First-principles data

DFT (r2SCAN) gives half-Heusler TiNiSb a cohesive energy (E_c) of 4.52 eV/atom.